Simulation summary

Q: What does r2SCAN+rVV10 give for rhombohedral Rb4HgBi2 [R-3m, No. 166]?
A: The cell volume V (hexagonal axes) is 1054 Å³ and the number of formula units Z is 3.

Q: What does GGA-PBEsol give for fcc La?
A: The cell volume V is 136.5 Å³, the number of atoms in the cell is 4 and the volume per atom is 34.11 Å³.